{"formula": "simple cubic Bi", "xc": "DFT-PBE", "unit-cell volume (1 atom) [Å³]": 35.10}
{"formula": "CaSi2P2O2", "sg": "Fdd2", "xc": "DFT-r2SCAN", "unit-cell volume (56 atoms) [Å³]": 982.2}
{"formula": "rhombohedral CaCO3", "sg": "R32", "xc": "DFT-r2SCAN", "unit-cell volume (hexagonal axes) [Å³]": 187.8, "number of atoms in the cell": 15}
{"formula": "cubic MgCa", "sg": "Pm-3m", "xc": "HSE12s+SOC", "unit-cell volume [Å³]": 64.07, "number of formula units Z": 1}
{"formula": "BaNi2Ge2O7", "sg": "I4/mmm", "xc": "r2SCAN+rVV10", "remark": "not the ground state", "unit-cell volume (24 atoms) [Å³]": 254.9, "volume per atom [Å³]": 10.62}
{"formula": "tetragonal Ni4PtPd4Co4", "sg": "I4/m", "xc": "PET-OMat-S (machine-learned potential)", "unit-cell volume [Å³]": 331.0, "number of formula units Z": 2, "volume per atom [Å³]": 12.73}
{"formula": "trigonal AlSc4BN6", "sg": "P3m1", "xc": "DFT-PBEsol", "unit-cell volume (12 atoms) [Å³]": 147.2}
{"formula": "tetragonal CdCsI2Br", "sg": "P4/mmm", "xc": "DFT (LDA)", "unit-cell volume [Å³]": 186.0, "number of atoms in the cell": 5}
{"formula": "hexagonal TaMoS4", "sg": "P-6m2", "xc": "rev-vdW-DF2", "unit-cell volume (6 atoms) [Å³]": 111.6}
{"formula": "orthorhombic SO2", "sg": "Aea2", "xc": "vdW-DF3-opt2", "unit-cell volume [Å³]": 204.0, "number of atoms in the cell": 12}
{"formula": "trigonal Sn3AlIn2Li3", "sg": "P3m1", "xc": "DFT-r2SCAN", "unit-cell volume (9 atoms) [Å³]": 217.0}
{"formula": "cubic MgSiF6", "sg": "Fm-3m", "xc": "DFT-r2SCAN", "unit-cell volume [Å³]": 391.4, "number of atoms in the cell": 32}
{"formula": "Y2SeS", "sg": "P4/mmm", "xc": "DFT-PBEsol", "unit-cell volume [Å³]": 86.74, "number of formula units Z": 1}
{"formula": "SrSO4", "sg": "I41/amd", "xc": "DFT-r2SCAN", "unit-cell volume [Å³]": 335.8, "number of formula units Z": 4}
{"formula": "Ca4Al6WO16", "sg": "I-43m", "xc": "optB86b-vdW", "unit-cell volume (Z = 2) [Å³]": 826.7, "volume per atom [Å³]": 15.31}
{"formula": "monoclinic Cd4Te2SSe", "sg": "Cm", "xc": "Stillinger-Weber (force field)", "unit-cell volume [Å³]": 478.6, "number of formula units Z": 2}
{"formula": "tetragonal W2NaO6", "sg": "P4/m", "xc": "r2SCAN+U", "unit-cell volume (Z = 5) [Å³]": 574.2}
{"formula": "t-HfO2", "xc": "DFT-PBE", "unit-cell volume [Å³]": 67.96, "number of formula units Z": 2}
{"formula": "hexagonal Sn3Pd2RuMg3", "sg": "P-62m", "xc": "DFT-PBEsol", "unit-cell volume (Z = 1) [Å³]": 164.6}
{"formula": "triclinic AlCrO7As", "sg": "P1", "xc": "r2SCAN+U", "unit-cell volume [Å³]": 120.8, "number of formula units Z": 1, "volume per atom [Å³]": 12.08}
{"formula": "hexagonal TiS2", "sg": "P63/mmc", "xc": "DFT (LDA)", "unit-cell volume (6 atoms) [Å³]": 105.6, "volume per atom [Å³]": 17.60}
{"formula": "Ti(SCN)2S", "sg": "P1", "xc": "r2SCAN+rVV10", "unit-cell volume (8 atoms) [Å³]": 153.4, "volume per atom [Å³]": 19.17}
{"formula": "monoclinic TeO2", "sg": "C2/c", "xc": "r2SCAN+rVV10", "unit-cell volume [Å³]": 182.3, "number of atoms in the cell": 12}
{"formula": "monoclinic CdPb5Te6", "sg": "C2/m", "xc": "GFN1-xTB (tight binding)", "unit-cell volume [Å³]": 725.7, "number of atoms in the cell": 24}
{"formula": "trigonal Zn4CdS5", "sg": "P3m1", "xc": "DFT-PBEsol", "unit-cell volume [Å³]": 405.6, "number of formula units Z": 2}
{"formula": "hexagonal BiCo3La3", "sg": "P63/m", "xc": "SevenNet-l3i5 (machine-learned potential)", "unit-cell volume (Z = 2) [Å³]": 356.8}
{"formula": "hexagonal HgNaP", "sg": "P63mc", "xc": "DFT-r2SCAN", "unit-cell volume (Z = 2) [Å³]": 152.9}
{"formula": "triclinic ordered Ag2Te0.25Se0.75", "sg": "P1", "xc": "PET-OMAD-S+D3(BJ) (machine-learned potential)", "remark": "doubtful: it relaxed to a cell whose proportions differ from the given one's by over 8%", "unit-cell volume [Å³]": 223.8, "number of atoms in the cell": 12}
{"formula": "monoclinic CdMg7O8", "sg": "P2/m", "xc": "PET-OMat-S (machine-learned potential)", "unit-cell volume [Å³]": 163.0, "number of formula units Z": 1}
{"formula": "orthorhombic BiLu5Se4", "sg": "Immm", "xc": "DFT-PBEsol", "unit-cell volume [Å³]": 457.8, "number of formula units Z": 2}
{"formula": "monoclinic PbGe5", "sg": "P21", "xc": "DFT-PBEsol", "unit-cell volume [Å³]": 271.6, "number of atoms in the cell": 12, "volume per atom [Å³]": 22.63}
{"formula": "orthorhombic VNbRb2O6", "sg": "C2221", "xc": "DFT-r2SCAN", "unit-cell volume (Z = 4) [Å³]": 708.8}